| formula | symmetry | theory | volume of the unit cell [Å³] | number of formula units Z |
|---|---|---|---|---|
| Rh5 Sb2 Y1 | Immm | r2SCAN | 288.8 | 2 |